Simulation summary

MgFeRh4Zn2 (P4/mmm) was studied in r2SCAN, where its bulk modulus B0 equals 179 GPa.